r²SCAN predicts that MgZr3As4 in Cmmm has an ε2^inter(3 eV) of 9.5 and an ε2^inter(5 eV) of 11. r2SCAN and r2SCAN+rVV10 predicts that Ag2ScGaSe4 in I-4 has a frequency of the highest polar LO mode of 308 cm^-1. r2SCAN+U gives the (010) surface of CoCrF5 in Immm (ending in F over CoCrF3) a perpendicular relaxation of the outermost fluorine atoms away from the slab's central plane of -0.01 angstrom. r²SCAN predicts that Ti3AuN in Cmcm has a real part of the dielectric function at 633 nm of -1.0 and an imaginary part of the dielectric function at 633 nm of 24. r2SCAN+rVV10 gives TaVTe3 in C2/m a cell volume per atom of 25.8 Å3/atom. r²SCAN gives Bi4Ti3O12 in Cc an elastic constant C44 of 36.2 GPa, an elastic constant C55 of 65.9 GPa, an elastic constant C66 of 52.5 GPa, an elastic constant C15 of 8.3 GPa, an elastic constant C25 of 7.0 GPa and an elastic constant C35 of 6.5 GPa. r²SCAN gives NbNi4Ag in F-43m a net spin moment of 0.00 μB per atom. r²SCAN predicts that ScHfRuCu in P4mm has a Vzz at the Cu nucleus of 0.29 ×10²¹ V/m², a Cu quadrupolar asymmetry parameter ηQ of 0.00, a magnitude of the Cu quadrupole coupling constant of 1.54 MHz and a highest-frequency Cu NQR line of 0.768 MHz. r²SCAN gives Ti3V2Si3 in P6_3/mcm a Vzz at the Ti nucleus of -2.20 ×10²¹ V/m², a Ti quadrupolar asymmetry parameter ηQ of 0.70, a magnitude of the Ti quadrupole coupling constant of 13.1 MHz, a highest-frequency Ti NQR line of 2.67 MHz, a Vzz at the V nucleus of -3.16 ×10²¹ V/m² and a V quadrupolar asymmetry parameter ηQ of 0.00. r2SCAN+U gives LiAgCuCl4 in Imma a net spin moment of 0.00 μB per atom. HSE predicts that ordered KGe0.5Sn0.5Bi in P3m1 has a softest optical mode frequency at q = 0 (negative if unstable) of 26.06 cm^-1. r²SCAN predicts that Hf2RhGe2 in C2/m has a density of states at the Fermi energy of 0.36 per eV per atom.